formula  symmetry  method  result
τ-boride Ta2Co21B6  -  DFT-r2SCAN  unit-cell volume 1141 Å³; number of atoms in the cell 116
Ag2IBr  I41/amd  r²SCAN+rVV10  unit cell volume (16 atoms) 412.0 Å³
BAl3PSb3  R3m  DFT-PBEsol  cell volume (hexagonal axes, Z = 3) 591.8 Å³
Ca2Ga3Al  No. 8  DFT-PBEsol  unit cell volume 249.7 Å³; number of formula units Z 2
MnRu5Ga4  No. 123  DFT-r2SCAN  conventional cell volume 134.3 Å³; number of formula units Z 1
Sr2CaPt7Al2  No. 166  DFT-r2SCAN  unit cell volume (hexagonal axes) 681.1 Å³; number of atoms in the cell 36
RbLi2CuS2  I4/mmm  DFT-PBEsol  unit cell volume (12 atoms) 255.9 Å³
GeSc2Te4  I-4m2  DFT-r2SCAN  cell volume V 409.0 Å³; number of formula units Z 2; volume per atom 29.21 Å³
NiSc2F10  No. 12  DFT-r2SCAN  volume of the unit cell 374.1 Å³; number of atoms in the cell 26
Pd5Se4  No. 14  DFT-r2SCAN  unit cell volume (Z = 2) 338.8 Å³
RuAl2  No. 139  DFT (LDA)  conventional cell volume 80.52 Å³; number of atoms in the cell 6; volume per atom 13.42 Å³
Ni2FeGe  No. 225  DFT-r2SCAN  volume of the unit cell 186.2 Å³; number of formula units Z 4
IrGe  No. 62  vdW-DF-cx  unit-cell volume 124.2 Å³; number of atoms in the cell 8
LaCo2SiGe  No. 107  DFT-HSE06  volume of the conventional unit cell (Z = 2) 162.3 Å³
AuCu3-type YPd3  -  DFT-r2SCAN  unit-cell volume 69.04 Å³; number of atoms in the cell 4
Ba3SiO  No. 62  DFT-HSE06  unit cell volume 616.0 Å³; number of formula units Z 4
Ni2GeSi  No. 31  DFT-PBE  unit-cell volume 103.8 Å³; number of formula units Z 2; volume per atom 12.97 Å³
Sn3Si5  No. 8  DFT-PBE  volume of the unit cell 411.1 Å³; number of formula units Z 2
L12 MnPt3  -  DFT-r2SCAN  cell volume V (Z = 1) 59.89 Å³
Ge3Si3N8  No. 6  PET-MAD-S 1.6 (machine-learned potential)  unit cell volume 158.3 Å³; number of formula units Z 1
Nb2Ti2CN3  No. 65  PET-OMat-S (machine-learned potential)  cell volume V 168.8 Å³; number of formula units Z 2
Ca3MgO  No. 221  PET-OMAD-S (machine-learned potential)  unit-cell volume (Z = 1) 117.9 Å³
SrHgPBr  No. 25  revPBE+D3(BJ)  cell volume 113.8 Å³; number of atoms in the cell 4; volume per atom 28.46 Å³
LuTiTaO6  No. 163  DFT-HSE06  conventional cell volume 219.0 Å³; number of formula units Z 2; volume per atom 12.17 Å³
Pb3CdS4  Pmm2  PET-OMat-S (machine-learned potential)  cell volume V 209.3 Å³; number of formula units Z 1
Ca4Cd2AsPSb2  No. 8  PET-OMAD-S (machine-learned potential)  cell volume V 527.2 Å³; number of formula units Z 2
Cd2SSe  P4/mmm  PET-OMAD-S (machine-learned potential)  unit cell volume (4 atoms) 84.33 Å³
HfTaAl3C4  No. 187  DFT-PBE  cell volume (Z = 2) 207.9 Å³; volume per atom 11.55 Å³
high-temperature cubic Ni3Sn  -  DFT-r2SCAN  cell volume 202.2 Å³; number of formula units Z 4
Pd3AuGa  No. 2  DFT-r2SCAN  cell volume (Z = 2) 153.9 Å³
VCu7  No. 225  HISS  volume of the unit cell 405.8 Å³; number of atoms in the cell 32
Cs2PbCl2At2  I4/mmm  DFT-PBEsol  volume of the conventional unit cell 611.8 Å³; number of atoms in the cell 14; volume per atom 43.70 Å³